## CsTlTcBr6 (#5)
r2SCAN+rVV10 shifted to the HSE06 gap results
static refractive index n(0): 2.03
high-frequency dielectric constant: 4.11
index of refraction n for 589 nm light: 2.35
static electronic birefringence: 0.144
birefringence Δn at 589 nm: 0.430
direct absorption onset at α = 1 μm⁻¹: 2.32 eV

## c-In2O3, pair made of a vacancy on the In sublattice and Mg at the In position (VIn–MgIn)
HSE06 results
remark: Mg_In–v_In(+2) can rearrange into a lower defect; the host may rearrange around Mg_In–v_In(+2); v_In(+2) can rearrange into a lower defect; the host may rearrange around v_In(+2)
binding energy of the complex for Mg_In^0 + V_In^2+ ⇌ (Mg_In–V_In)^2+ (positive if bound): 1.01 eV

## ZrPd4Al3 (R-3m)
r²SCAN results
imaginary part of the interband dielectric function at 0.5 eV: 104
imaginary part of the interband dielectric function at 0.75 eV: 41
imaginary part of the interband dielectric function at 1 eV: 29
imaginary part of the interband dielectric function at 1.25 eV: 23
imaginary part of the interband dielectric function at 1.5 eV: 12
imaginary part of the interband dielectric function at 2 eV: 9.5

## RbNaGeO3 (#33)
r²SCAN results
dNN(Ge–O): 1.71 Å
dNN(Na–O): 2.26 Å
dNN(Rb–O): 2.90 Å

## Sn2GeSi (Pmm2)
HSE06 results
bulk modulus B0: 59 GPa

## LaMgSn (#139)
r²SCAN results
heat of formation: -0.7 eV per atom

## LuCmV2O8 (#119)
r²SCAN results
in-plane (ab) electron effective mass: 1.3 m_0
electron effective mass along the c axis: 0.95 m_0

## Zr2TaNbO8F2 (P2), +2.25% biaxial strain in the (001) plane
r2SCAN+D3(BJ)-ATM results
average volume per atom: 14 Å3/atom